formula  space group  case  theory  remark  result
m-LaVO₄(011) on top of tetragonal CuInS₂(101)  -  -  r2SCAN+rVV10  -  W_sep 0.547 J/m^2; shortest interatomic distance across the interface 2.21 Å; interface dipole potential step ΔV -1.27 eV
Cs₃YTh₂S₆  No. 12  -  r2SCAN+rVV10  -  E_form -2.01 eV atom⁻¹
AgMgVO₄  No. 82  -  r2SCAN  signs depend on the cell's orientation  ionic part of the EO coefficient r13 6.17 pm/V; ionic part of the EO coefficient r41 0.37 pm/V; ionic part of the EO coefficient r51 2.99 pm/V; ionic part of the EO coefficient r63 -0.85 pm/V
amorphous HfO2  -  electrons trapped by the film itself, mean over sites  HSE06  this method failed its lab check; a learned potential made the glass  acceptor ionization energy (0/-1) 5.04 eV; trap depth E_c − E_t (0/-1) 0.61 eV; trap level E_t − E_v (-1/-2) 4.87 eV; trap depth E_c − E_t (-1/-2) 0.78 eV; trap level E_t − E_v (0/-2) 4.96 eV; trap depth E_c − E_t (0/-2) 0.69 eV
c-In₂O₃  -  Sn–Zn defect pair (SnIn–ZnIn)  PBE0  -  trap level E_t − E_v (+1/0) 0.88 eV
BaSc₂O(BO₃)₂  No. 155  -  r2SCAN  -  elastic constant C11 118 GPa; elastic constant C12 54.1 GPa; elastic constant C13 59.9 GPa; elastic constant C33 102 GPa; elastic constant C44 7.0 GPa; elastic constant C14 1.5 GPa
ordered HgBr₁.₅I₀.₅  No. 8  under 2 GPa  SevenNet-l3i5+D3(BJ) (machine-learned potential)  -  frequency of the lowest Γ-point optical mode (negative values denote imaginary frequencies) 20.95 cm⁻¹
PdC10N2H10I2  C2/m  -  r2SCAN + SOC  -  VB spin splitting 0.00 meV; VB spin-splitting coefficient α 0.00 eV Å; magnitude of the conduction-band spin splitting 0.00 meV; k-linear conduction-band spin-splitting coefficient 0.00 eV Å
rutile SnO2  P42/mnm  N on O's site next to a vacancy of O  HSE06  N_O–v_O(+6) may not be converged; the host may rearrange around N_O–v_O(+6)  metastable trap level E_t − E_v (+6/+5) 0.37 eV; metastable trap depth E_c − E_t (+6/+5) 2.47 eV
delafossite CuInO₂  -  neutral Cu vacancy (VCu), under copper-rich conditions  r2SCAN  -  formation energy of the unrelaxed defect 1.57 eV; variation of the total magnetic moment 1 μB
La₂AsN  No. 13  -  r2SCAN+rVV10  -  average net Bader charge per La atom 1.71 e; average net Bader charge per As atom -1.68 e; average net Bader charge per N atom -1.74 e
α-Al₂O₃  No. 167  N–Y defect pair (NO–YAl)  HSE06  N_O–Y_Al(+4) may not be converged; the host may rearrange around N_O–Y_Al(+3); the host may rearrange around N_O–Y_Al(+4)  trap level E_t − E_v (+4/+3) 0.46 eV; trap depth E_c − E_t (+4/+3) 7.65 eV
RaSrNiWO6  F-43m  S substituting for O, 1 in 24  PBEsol  not the ground state  net spin magnetisation per cell 8 μB; largest on-site spin moment 1.597 μB
LuNbO4  P4/nbm  -  PBEsol  -  frequency of the lowest Γ-point optical mode (negative values denote imaginary frequencies) 83.65 cm⁻¹; relative permittivity ε_r (electronic contribution, averaged over directions) 5.198; mean long-wavelength refractive index 2.280; n_e − n_o 0.060
FeThBr₆  No. 15  -  r2SCAN+U+rVV10  -  E_form -1.50 eV atom⁻¹
LaHfAs2  R-3m  -  PBEsol  -  frequency of the lowest Γ-point optical mode (negative values denote imaginary frequencies) 101.9 cm⁻¹; basal-plane resistivity due to electron-phonon scattering at room temperature 20.75 μΩ-cm; phonon-induced electrical resistivity in the c direction at room temperature 22.37 μΩ-cm; total EPC strength λ 0.310; electronic mean free path ℓ at room temperature 8.012 nm
TiRuNiAl  No. 216  -  PBEsol  -  compression modulus 203 GPa
Y₂ZnTe₄  No. 62  -  r2SCAN+rVV10  -  shortest Zn–Te bond length 2.61 Å; shortest Y–Te bond length 3.05 Å
(201) Sc₄As₃S surface  No. 65  -  r2SCAN  -  vacuum work function 3.67 eV
Rb₂(NH₃)₂C₂  No. 12  -  HSE06  -  computed minimum direct band gap 5.21 eV; computed band gap including spin-orbit coupling 5.21 eV
SrIrGe  P213  -  r2SCAN  -  ε″ (interband, 0.5 eV) 55; ε″ (interband, 0.75 eV) 16; ε″ (interband, 1 eV) 11; ε″ (interband, 1.25 eV) 9.7; ε″ (interband, 1.5 eV) 12; ε″ (interband, 2 eV) 19
B2 ScPt  Pm-3m  -  r2SCAN+rVV10  -  elastic shear modulus 46 GPa; elastic modulus 126 GPa
ordered SbOBr₀.₅Cl₀.₅  No. 99  -  HSE06  -  computed band-gap energy 2.47 eV
C₅H₁₇N₂NaO₁₁P₂  No. 2  -  HSE06  -  computed band-gap energy 5.67 eV
Mg3Rh2NiIn3  P-62m  neutral In-on-Mg antisite, 27-atom cell  HSE06  -  density of states N(E) averaged over approximately E_F ± 0.4 eV 0.353 states/eV per atom
MgIr₂Al  No. 123  -  r2SCAN  -  density of electronic states at ε_F 0.25 per eV per atom
Th₄GeAsSe₂  No. 10  -  r2SCAN+rVV10  -  Ge 4p PDOS per atom integrated over occupied states 2.9; E_F-referenced center of mass of the occupied Ge 4p partial DOS -2.16 eV; As 4s PDOS per atom integrated over occupied states 1.4; E_F-referenced center of mass of the occupied As 4s partial DOS -11.20 eV; As 4p PDOS per atom integrated over occupied states 3.6; E_F-referenced center of mass of the occupied As 4p partial DOS -3.33 eV
RuRhAl2  P4/mmm  -  r2SCAN  -  unscreened Drude plasma energy 5.97 eV; lowest unscreened intraband plasma energy over electric-field directions 5.90 eV; lowest plasmon energy 20.98 eV; Q_LSP (−ε′/ε″) at 633 nm 0.01; fraction of incident sunlight absorbed by an opaque specimen 43 %; luminous transmittance T_lum for a 10 nm thin film 38 %
C₁₂H₁₂BiI₃N₂  No. 2  -  r2SCAN+rVV10 shifted to the HSE06 gap  -  absorption threshold for vertical transitions at α = 1 μm⁻¹ 3.51 eV; computed absorption edge offset above E_g 0.21 eV; absorption threshold for vertical transitions at α = 10 μm⁻¹ 3.70 eV; direct-transition absorption coefficient α(589 nm) 0.00 per μm; ideal solar conversion efficiency of a 0.5 micron thick PV cell without phonon-assisted absorption 1.2 %
Fe₂O(PO₄)  No. 15  at 600 kelvin  r2SCAN+U  -  third-order anharmonic force in classically sampled thermal configurations as a percent of the harmonic force 21; 100 × τ_4ph⁻¹/τ_total⁻¹ for heat-carrying modes 25; 100 × κ_C/(κ_P + κ_C) 36
Be₃Sc₂Th₃O₁₂  No. 230  -  r2SCAN  -  E_form -3.58 eV atom⁻¹
RbPuGeS₄  No. 2  -  HSE06  -  computed minimum direct band gap 2.88 eV